DFT results

When PdAgZn2 (space group Fm-3m, #225) is calculated with N12, the cell volume V is 235.3 Å³ and the number of formula units Z is 4.
We ran PBE on BiI3 (space group R-3, #148) and found that its cell volume V (hexagonal axes, 24 atoms) is 1245 Å³ and its volume per atom is 51.86 Å³.
We ran r2SCAN+rVV10 on RbLi2Bi (space group Fm-3m, #225) and found that its cell volume V is 421.8 Å³ and its number of formula units Z is 4.
When ordered Na0.5Li0.5NbO3 (space group R3, #146) is calculated with WC, the cell volume V (hexagonal axes, 30 atoms) is 343.2 Å³.
We ran PBEsol on Pd3S2 (space group R32) and found that its cell volume V (hexagonal axes, Z = 3) is 249.6 Å³.
We ran HISS on AgZnSbO4 (space group I-4, #82) and found that its cell volume V is 236.1 Å³, its number of atoms in the cell is 14 and its volume per atom is 16.87 Å³.
When ZrTe3 (space group P21/m) is calculated with r2SCAN+rVV10, the cell volume V is 237.1 Å³, the number of atoms in the cell is 8 and the volume per atom is 29.64 Å³.
We ran PBE on ordered GaAs0.625Sb0.375 (space group Cm, #8) and found that its cell volume V (32 atoms) is 838.1 Å³ and its volume per atom is 26.19 Å³.
We ran r2SCAN+U on SrCoO3 (space group C2/c, #15) and found that its cell volume V (20 atoms) is 241.8 Å³.
When Ga4AlN2As3 (space group R3m, #160) is calculated with r²SCAN, the cell volume V (hexagonal axes, 30 atoms) is 531.6 Å³.
When Au7CdInGa2 (space group C2, #5) is calculated with r²SCAN (remark: doubtful: it relaxed to a cell whose proportions differ from the given one's by over 8%), the cell volume V (22 atoms) is 428.6 Å³.
When MoAs (space group P6_3/mmc, #194) is calculated with PBEsol, the cell volume V is 63.39 Å³ and the number of formula units Z is 2.
When CdMnSe2 (space group I4_1/amd, #141) is calculated with SevenNet-0 (machine-learned potential), the cell volume V (32 atoms) is 702.3 Å³.
We ran MACE-MPA-0 (machine-learned potential) on NaNO3 (space group R3m, #160) and found that its cell volume V (hexagonal axes) is 196.8 Å³ and its number of atoms in the cell is 15.
When cubic CsCaBr3 is calculated with PBE, the cell volume V is 191.8 Å³, the number of atoms in the cell is 5 and the volume per atom is 38.36 Å³.
We ran LDA on GaGeO3 (space group P-31m, #162) and found that its cell volume V (10 atoms) is 121.3 Å³.
We ran r2SCAN+D3(BJ) on WTiSSe3 (space group C2/m, #12) and found that its cell volume V is 494.6 Å³ and its number of atoms in the cell is 24.
We ran r²SCAN on TaFe4Ru (space group F-43m, #216) and found that its cell volume V (Z = 4) is 313.2 Å³ and its volume per atom is 13.05 Å³.
We ran SevenNet-0 (machine-learned potential) on KNbO3 (space group R-3, #148) and found that its cell volume V (hexagonal axes) is 476.7 Å³, its number of formula units Z is 6 and its volume per atom is 15.89 Å³.
When Y2SnGe (space group Pm) is calculated with LDA, the cell volume V (4 atoms) is 94.33 Å³.
We ran r2SCAN+U on FePO4 (space group Pbca, #61) and found that its cell volume V is 761.8 Å³, its number of atoms in the cell is 48 and its volume per atom is 15.87 Å³.
When CaY5Ru4 (space group P4/mmm, #123) is calculated with r²SCAN, the cell volume V is 229.9 Å³ and the number of formula units Z is 1.
When Sr4SiAs4 (space group P4_2/nmc, #137) is calculated with r2SCAN+rVV10, the cell volume V (18 atoms) is 513.5 Å³.
When Ta2Co (space group I4/mcm) is calculated with PET-OMAD-S (machine-learned potential), the cell volume V (Z = 4) is 180.8 Å³.